Calculated properties

## Fe$_{6}$CoRu (space group R$\bar{3}$m)
DFT (r2SCAN) results
mean Fe Bader volume: 11.3 Å³
mean Co Bader volume: 12.2 Å³
mean Ru Bader volume: 16.2 Å³

## Mn$_{2}$CrTe$_{6}$ (space group P$\bar{3}$1m)
r2SCAN+rVV10 results
remark: metallic, and in good metals electrons carry most of the heat
Pugh's ratio B/G: 2.55
v$_{l}$: 2.88 km s⁻¹
transverse elastic wave velocity v$_{t}$: 1.46 km s⁻¹
average speed of sound: 1.64 km s⁻¹
T$_{Debye}$: 164 K
κ$_{L}$,min: 0.36 W/(m K)

## C13H11Cl2N3O3 (space group P21)
r2SCAN+rVV10 results
formation energy relative to the convex hull: 311 meV/atom
atomization energy per atom: 4.95 eV per atom
density: 1.68 g cm⁻³

## HgNi$_{2}$TeO$_{6}$ (space group R3)
hybrid DFT (HSE06) results
max abs(m) in Ni atomic spheres: 1.72 μ_B

## Sr2Cu6P5 (space group I4/mmm), (107) surface, ending in Cu over CuP
DFT (r2SCAN) results
displacement of surface copper atoms away from the middle of the slab: -0.67 angstrom

## YZnInTe3 (space group P21/m)
hybrid DFT (HSE06) results
calculated energy band gap: 1.1 eV

## Zn$_{4}$MnTe$_{5}$ (space group I$\bar{4}$)
r2SCAN+rVV10 results
remark: without LO-TO splitting
highest-frequency Γ mode without LO–TO splitting: 199 cm⁻¹

## CuPt-ordered InAs$_{0.5}$P$_{0.5}$ (space group R3m), P on the In site, 3a (0, 0, 0), allowed μ$_{i}$ giving the lowest defect ΔH$_{f}$
r2SCAN+rVV10 with HSE06 band edges results
ΔE$_{f}$(q = +2) with the Fermi energy at the VBM: 0.51 eV
ΔE$_{f}$(q = +1) with the Fermi energy at the VBM: 1.24 eV
ΔE$_{f}$(q = 0) with the Fermi energy at the VBM: 2.02 eV
ΔE$_{f}$(q = -1) with the Fermi energy at the VBM: 3.52 eV

## Ta(100) (Im$\bar{3}$m)/Cu$_{2}$MgSiSe$_{4}$(010) (Pmn2$_{1}$)
r2SCAN+rVV10 results
remark: this method failed a lab check: work of separation
separation work: 2.38 J/m2

## Y6In2O (space group Fm-3m)
DFT (r2SCAN) results
reflectivity (450 nm): 43 %
reflectivity (550 nm): 54 %
reflectivity (633 nm): 53 %
reflectivity (650 nm): 53 %

## MnFe$_{8}$ (space group I4/mmm)
DFT (r2SCAN) results
CIELAB lightness L*: 81
a* (CIELAB colour): -1
b* coordinate in CIELAB colour space: 5
CIELAB chroma C*: 5

## K2MgH4 (space group I4/mmm), Li on Mg's site
r2SCAN with HSE06 band edges results
remark: further charges may be stable
charge-state transition level (+1/-1) referenced to the VBM: 1.88 eV
charge-state transition level (+1/-1) under the CBM: 2.63 eV

## ordered W$_{0.5}$Mo$_{0.5}$Se$_{1.5}$S$_{0.5}$ (space group P3m1)
r2SCAN with spin–orbit coupling results
spin-orbit-induced spin splitting in the conduction band: 17 meV

## CdAsP (space group Pna2$_{1}$)
HSEsol results
net spin moment: 0.0 μB per atom

## SnO$_{2}$(101) (P4$_{2}$/mnm)/ZnF$_{2}$(101) (P4$_{2}$/mnm) junction, lattice match 3
r2SCAN+rVV10 with HSE06 band edges results
VBM of the film relative to the substrate: 1.25 eV
CBM of the film relative to the substrate: -2.05 eV

## CoRuS$_{2}$ (space group P$\bar{4}$m2)
r2SCAN+rVV10 results
number of electrons in occupied 3d states per Co atom: 7.9
cobalt 3d band centre (filled states only, Fermi level at zero): -2.29 eV
number of electrons in occupied 4d states per Ru atom: 7.1
ruthenium 4d band centre (filled states only, Fermi level at zero): -3.83 eV
number of electrons in occupied 3p states per S atom: 4.3
sulfur 3p band centre (filled states only, Fermi level at zero): -5.68 eV